compound; symmetry; measured; theory; result
Ca1 Cr2 O4; Cmcm, No. 63; Ca1 Cr2 O4 (phase not stated): density = 4.8 g/cm³ (pycnometry); r²SCAN+U; "energy above hull (E_hull) 53 meV atom⁻¹; theoretical density 4.79 g cm⁻³"
Np1 S6 Tl3 U2; C2/m, No. 12; -; r²SCAN+rVV10; "energy above hull (E_hull) 50 meV atom⁻¹; atomization energy per atom 4.92 eV atom⁻¹; theoretical density 7.79 g cm⁻³; heat of formation with spin-orbit effects included -1.314 eV atom⁻¹"
Ba1 Cu1 Sb1 Se3; P21/m, No. 11; -; r²SCAN+rVV10; "energy above hull (E_hull) 47 meV atom⁻¹; atomization energy per atom 3.83 eV atom⁻¹; theoretical density 5.76 g cm⁻³; heat of formation with spin-orbit effects included -0.947 eV atom⁻¹"
C12H19N5O2; P-1, No. 2; -; r²SCAN+rVV10; "energy above hull (E_hull) 214 meV atom⁻¹; atomization energy per atom 4.53 eV atom⁻¹; theoretical density 1.49 g cm⁻³"
Cd1 F6 K1 Rh1; Imma, No. 74; -; DFT-r2SCAN; "energy above hull (E_hull) 60 meV atom⁻¹; atomization energy per atom 3.69 eV atom⁻¹; theoretical density 4.02 g cm⁻³"
K2CeU2Se6; C2/m; -; r²SCAN+rVV10; "energy above hull (E_hull) 23 meV atom⁻¹; atomization energy per atom 4.87 eV atom⁻¹; theoretical density 5.38 g cm⁻³; heat of formation with spin-orbit effects included -1.733 eV atom⁻¹"
Cl5 Cs1 Pb1 Tl2; Immm, No. 71; -; r²SCAN+rVV10; "energy above hull (E_hull) 73 meV atom⁻¹; atomization energy per atom 3.17 eV atom⁻¹; theoretical density 4.83 g cm⁻³; heat of formation with spin-orbit effects included -1.414 eV atom⁻¹"
KInSe2; C2/c; -; r²SCAN+rVV10; "energy above hull (E_hull) 13 meV atom⁻¹; atomization energy per atom 3.34 eV atom⁻¹; theoretical density 4.14 g cm⁻³"